Simulation summary

According to PET-OMAD-S (machine-learned potential), a (0 0 1) slab of BaAg₄Sb₂ (space group P4₂/mnm) (11.2 Å thick) has a γ_surf of 0.65 J/m^2.
According to r²SCAN, InGaAl₃P₅ (space group R3m) ((0001)-plane biaxial strain: +3.6%) has a mean atomic volume of 22.6 Å³ per atom.
According to PBEsol, Ca₃PN₃ (space group P4/mmm) has a lowest Γ-point phonon frequency excluding acoustic modes (imaginary reported as negative) of -454.9 1/cm.
According to r²SCAN+rVV10, C₄H₁₄B₅NO₁₁ (space group P1̄) has a distance to the convex hull of 78 meV/atom, a cohesive energy (E_coh) of 5.03 eV atom⁻¹ and a theoretical density of 1.66 g/cm3.
At the r²SCAN+rVV10 level, 4H-SnSe₂ (space group P6₃mc) (at T = 300 K) shows a median speed of heat-carrying phonons along the highest-κ direction of 2.0 km/s and a median relaxation time of heat-carrying phonons along the highest-κ direction of 10 ps.
At the r²SCAN level, NaTl(BH₄)₂ (space group R3̄m) shows a conduction-band effective mass of 0.73 m0.
At the r²SCAN level, La₆CoAg₂ (space group P2₁/c) shows a calculated E_g of 0.00 eV.
At the r²SCAN+rVV10 level, a-Si₀.₉₅B₀.₀₅O₁.₄₄N₀.₃₆ (remark: a learned potential made the glass; the cells have voids) shows a high-frequency relative permittivity (ε_∞) of 2.39 and an ε(0) of 4.33.